* Ta2Se3(10-1) [P2_1/m]/CdSe(110) [F-43m] stack: r²SCAN+rVV10 shortest distance across 3.12 Å, interface dipole -0.14 eV